We ran vdW-DF3-opt2 on the (101) surface of Sc3CuAl2 (P4/mmm) (6.1 Å film) and found that its work function Φ is 3.99 eV. When Na3P11 (Pbcn) is calculated with r2SCAN meta-GGA, the calculated E_gap is 2.03 eV. When HfZrC2 (P4/mmm) is calculated with PBEsol + spin-orbit coupling, the ρ (I ∥ a) at 300 K is 16 μΩ-cm and the resistivity ρ_c at T = 300 K is 16 μΩ-cm. We ran r²SCAN+U+rVV10 on CsTl2WCl8 (P2/m) and found that its effective mass of holes at an angle of 2° to [101] is 0.71 m₀, its m_h* (∥ b) is 0.85 m₀ and its effective mass of holes at an angle of 14° to [10−1] is 27 m₀. We ran r2SCAN meta-GGA on the PdGeF6 (0001) surface (R-3) (terminated by a half layer of Pd, with 3 F beneath) and found that its local moment on the palladium atoms nearest the surface is 0.00 Bohr magnetons. When La2MgCu4Si3 (P-4m2) is calculated with HSE06 hybrid DFT, the calculated E_gap is 0.00 eV. When BaNiGa (P2_1/c) is calculated with r2SCAN meta-GGA, the absorption cross section per unit volume of a small sphere in water from 400 to 700 nm is 22 μm²/μm³ and the absorption cross section per unit volume of a small sphere in water from 700 to 1350 nm is 6.9 μm²/μm³. When (H3O)ReO4 (P-1) is calculated with r²SCAN+rVV10, the electron effective mass m_e* at 11° to [110] is 2.8 m₀ and the electron effective mass m_e* at 15° to [1−10] is 3.3 m₀.